We ran optB86b-vdW on spinel Co$_{3}$O$_{4}$ and found that its unit-cell volume (Z = 8) is 521.4 Å³. We ran MACE-MPA-0 (machine-learned potential) on Ta2NbNi [P4/mmm] and found that its unit-cell volume (Z = 1) is 65.77 Å³ and its volume per atom is 16.44 Å³.